Computed values

We ran MACE-MPA-0 (machine-learned potential) on Fe2Pd5Ni3 in C2/m and found that its volume is 13.6 Å³ per atom.

We ran r2SCAN on ordered Co2Sn3Te1.5S1.5 in P-1 (spin polarization neglected) and found that its volume is 21.6 Å³ per atom.